DFT results

| Crystal | Space group | Functional | Remark | Net moment [μB/formula unit] |
|---|---|---|---|---|
| CuNiF4 | Cmmm | GGA-PBE | doubtful; other calculations of this phase find no net moment | 1.00 |
| BiCu3O2(SeO3)2Cl | Pmmn | HSE06+D3 | - | 3.0 |
| tetragonal europium vanadate | I41/amd | vdW-DF3-opt2 | - | 6.0 |
| Ba3CaRuO6 | R-3c | r²SCAN | - | 0.00 |
| LiAlW2N4 | P-3m1 | r²SCAN | - | 0.00 |
| Ti2PdZn3 | Fmmm | r²SCAN | - | 0.00 |
| Hf2VSnSe8 | P-3m1 | PBE+D3(BJ) | another spin order may be lower | 1.13 |
| Ti2TaNb | Cmmm | r²SCAN | - | 2.14 |
| PuSe | Pm-3m | LDA | another spin order may be lower | 5.68 |
| P3H12IBr2 | R-3c | r²SCAN+rVV10 | - | 0.00 |
| Cs2LiAgF6 | P-3m1 | r²SCAN | - | 2.0 |
| Mg6TcO8 | Fm-3m | r²SCAN | - | 0.00 |
| IrRuPt2O8 | Immm | HSEsol | doubtful: the cells may be in different spin or electronic states, so their differences needn't come from the stated change; another spin order may be lower | 1.00 |
| YFe11Si | Imm2 | r²SCAN | - | 27.59 |
| Ba2In | Pnma | r²SCAN | the magnetic order is undecided | 0.5 |
| Rb2CePaTe4 | P2/m | r²SCAN+rVV10 | - | 3.00 |
| Na2Ti2As2O | I4/mmm | rev-vdW-DF2 | - | 0.23 |
| rocksalt zirconium monohydride | Fm-3m | r²SCAN | - | 0.00 |
| ZnMn3Al8O16 | P-4m2 | r²SCAN+U | the magnetic order is undecided | 5.00 |
| MgAl2SiO6 | P212121 | r²SCAN | - | 0.00 |
| Zn3Sn3P4 | P-4m2 | r²SCAN+rVV10 | - | 0.00 |
| L21 Co2TiSn | - | r²SCAN+D3 | - | 2.0 |
| InAl4As5 | I-4m2 | r²SCAN+rVV10 | - | 0.00 |
| Ba9In4H | I4/m | r²SCAN+rVV10 | - | 0.00 |